Ag3 Bi1 Ca4 [#166] | SOGGA | unit cell volume (hexagonal axes, Z = 3): 608.9 Å³
Ca1 Fe1 In3 O4 [#59] | DFT-r2SCAN | unit cell volume (Z = 2): 264.6 Å³
Au4 Mg1 Zr1 [#12] | DFT-r2SCAN | volume of the unit cell (Z = 2): 218.4 Å³ | volume per atom: 18.20 Å³
Sc4CdCu2Zn [R-3m] | DFT-r2SCAN | conventional cell volume (hexagonal axes, 24 atoms): 446.2 Å³
Cr2 Cu1 V1 [#129] | DFT-r2SCAN | cell volume: 103.2 Å³ | number of atoms in the cell: 8
As1 Na2 O6 Ta1 [#225] | DFT-r2SCAN | unit-cell volume (Z = 4): 430.0 Å³
Cs1 Ge1 Hg1 Rb1 Se4 [#23] | SCAN+rVV10 | unit cell volume (16 atoms): 491.6 Å³ | volume per atom: 30.72 Å³
LiMgVO4 [Cmcm] | HSEsol | cell volume: 292.9 Å³ | number of formula units Z: 4 | volume per atom: 10.46 Å³
triniobium aluminide [#123] | PET-OMat-S (machine-learned potential) | unit cell volume: 70.97 Å³ | number of atoms in the cell: 4
B2 LaMg [Pm-3m] | rev-vdW-DF2 | volume of the unit cell: 60.98 Å³ | number of formula units Z: 1 | volume per atom: 30.49 Å³
In1 Sb1 [#12] | PBE+D3(BJ) | unit cell volume: 105.5 Å³ | number of atoms in the cell: 4
Hf2 Si4 Ta1 Ti1 [#6] | DFT-PBEsol | volume of the conventional unit cell: 125.6 Å³ | number of formula units Z: 1
Cu2TiSe3 [C2/m] | r2SCAN+rVV10 | cell volume V: 458.6 Å³ | number of atoms in the cell: 24 | volume per atom: 19.11 Å³
ordered Ba$_{0.5}$Sr$_{0.5}$TiO$_3$ [#107] | SevenNet-0 (machine-learned potential) (remark: doubtful: the cell's symmetry or starting geometry may have kept it from a lower structure) | cell volume V: 259.6 Å³ | number of atoms in the cell: 20
antimony oxychloride [#15] | r2SCAN+rVV10 | unit cell volume: 527.0 Å³ | number of formula units Z: 8 | volume per atom: 21.96 Å³
MgAl2Se4 [Cccm] | DFT-PBEsol | cell volume (28 atoms): 639.0 Å³